{"compound": "a-Zn0.9Hf0.1O0.8N0.2/Ge interface", "method": "dielectric-dependent PBE0", "remark": "a learned potential made the glass; this method failed its lab check", "calculated insulator gap [eV]": 2.528}
{"compound": "a-Sm0.8Nb0.2O1.7/GaN interface", "method": "dielectric-dependent PBE0", "remark": "a learned potential made the glass; 4f levels left out", "calculated insulator gap [eV]": 5.307}